First-principles data

| Crystal | Symmetry | Method | Remark | Result |
|---|---|---|---|---|
| Heusler Ni₂MnSn | - | MACE-MPA-0 (machine-learned potential) | - | conventional cell volume 223.3 Å³; number of atoms in the cell 16; volume per atom 13.95 Å³ |
| zirconium(IV) silicate (ZrSiO₄) | I4₁/amd | rigid-ion Morse (force field) | - | conventional cell volume (Z = 4) 262.0 Å³; volume per atom 10.92 Å³ |
| TiAuB | P-3m1 | r²SCAN | - | conventional cell volume (Z = 2) 78.24 Å³ |
| Ga₃AlSb₂As₂ | Pm | optB88-vdW | - | conventional cell volume 215.5 Å³; number of atoms in the cell 8 |
| ScPtPdZn | I-4m2 | r²SCAN | - | conventional cell volume (8 atoms) 125.0 Å³ |
| Sn₇Si₃ | R3m | PET-OMAD-S (machine-learned potential) | - | conventional cell volume (hexagonal axes) 896.4 Å³; number of formula units Z 3 |
| TiMo₂Si₂Ge₄ | C2 | PET-OMat-S (machine-learned potential) | - | conventional cell volume (18 atoms) 268.8 Å³ |
| B₂Al₄Sb₅As | P3m1 | optB86b-vdW | - | conventional cell volume 298.7 Å³; number of atoms in the cell 12 |
| Ti₄CuAl | P4/mmm | GGA-PBEsol | - | conventional cell volume (Z = 1) 93.16 Å³ |
| Ga2TaBiO8 | Cmmm | SevenNet-l3i5 (machine-learned potential) | - | conventional cell volume 282.6 Å³; number of formula units Z 2 |
| CdCoNiPb | F-43m | HSE | - | conventional cell volume (Z = 4) 271.0 Å³ |
| BaMoO4 | Cmcm | r²SCAN | - | conventional cell volume (24 atoms) 458.6 Å³ |
| Na₂PtC₂ | P-3m1 | r2SCAN+rVV10 | - | conventional cell volume 88.65 Å³; number of formula units Z 1 |
| NiCu₂Al₂ | R3m | EAM (force field) | doubtful: it relaxed to a cell whose proportions differ from the given one's by over 8% | conventional cell volume (hexagonal axes) 205.1 Å³; number of formula units Z 3 |
| MgPb₄S₄Se | Imm2 | PET-MAD-S 1.6 (machine-learned potential) | - | conventional cell volume (Z = 2) 513.1 Å³ |
| lanthanum dihydride (LaH₂) | P4₂/mnm | PBE+D4 | - | conventional cell volume (Z = 2) 95.42 Å³; volume per atom 15.90 Å³ |
| Hf4RuAg3 | P4/mmm | PET-OMat-S (machine-learned potential) | - | conventional cell volume 153.1 Å³; number of formula units Z 1 |
| Cu₂InBTe₄ | I-4 | SevenNet-0 (machine-learned potential) | - | conventional cell volume 423.1 Å³; number of atoms in the cell 16 |
| In₂SbAs | P-4m2 | GGA-PBEsol | - | conventional cell volume 125.5 Å³; number of formula units Z 1 |
| MgCu2-type ScNi₂ | - | PET-MAD-S 1.6 (machine-learned potential) | - | conventional cell volume (Z = 8) 321.6 Å³; volume per atom 13.40 Å³ |
| nickel subselenide (Ni₃Se₂) | Cmcm | GGA-PBEsol | - | conventional cell volume 268.6 Å³; number of formula units Z 4 |
| ZnSiAs2 | Pna21 | GGA-PBEsol | - | conventional cell volume (Z = 4) 342.3 Å³; volume per atom 21.40 Å³ |
| SrAl₇P | I4mm | r²SCAN | - | conventional cell volume 333.7 Å³; number of formula units Z 2 |
| HgZn₄STe₄ | I-4 | LDA+U | - | conventional cell volume (20 atoms) 517.0 Å³; volume per atom 25.85 Å³ |
| RuRh2Pd | R-3m | r²SCAN | - | conventional cell volume (hexagonal axes) 167.4 Å³; number of formula units Z 3 |
| CaLaCo2Si4 | Amm2 | r²SCAN | - | conventional cell volume 276.9 Å³; number of atoms in the cell 16 |
| NaGaGeSe4 | I-4 | GGA-PBEsol | - | conventional cell volume (14 atoms) 373.1 Å³ |
| HfZr₄C₅ | I4/mmm | PET-OMat-S (machine-learned potential) | - | conventional cell volume 259.0 Å³; number of atoms in the cell 20 |
| SiB10P10 | I41md | GGA-PBEsol | - | conventional cell volume (84 atoms) 997.1 Å³ |
| Fe₅Ni₃Pt₂ | R-3m | MACE-MPA-0 (machine-learned potential) | - | conventional cell volume (hexagonal axes, Z = 3) 389.2 Å³ |
| Rb₂Ba₃Cu₂Sb₂S₁₀ | C2/m | r2SCAN+rVV10 | - | conventional cell volume (38 atoms) 970.1 Å³; volume per atom 25.53 Å³ |
| CaZn₂Ga₂ | Fmmm | SOGGA | - | conventional cell volume (20 atoms) 364.0 Å³; volume per atom 18.20 Å³ |